Calculations on the Cu3Al(100)/trigonal SiO2(01-11) interface with r2SCAN+rVV10 with HSE06 band edges (remark: this method failed a lab check: a barrier's change between two metals on one substrate) yield an n-type Schottky barrier height of 3.41 eV and a p-type Schottky barrier height of 4.46 eV.
With r2SCAN+rVV10 with HSE06 band edges, we obtain for I41/amd Sn(110) on Cm B4C(010) (remark: this method failed a lab check: a barrier's change between two metals on one substrate) an n-type Schottky barrier height of 1.90 eV and a p-type Schottky barrier height of 1.88 eV.